According to LDA, W₄Se₃S₃Te₂ (P1) (remark: doubtful: it includes the strain energy of another functional's geometry) has a mixing energy relative to W₂S₃Te and W₂Se₃Te in the Cm structure of 9.222 meV atom⁻¹.